Computed values

| Compound | Symmetry | Functional | Resistivity of a square wire of width 8 nm at 300 K [uOhm cm] |
|---|---|---|---|
| Sc3Rh2Ga9 | #71 | GGA-PBEsol | 58.3 |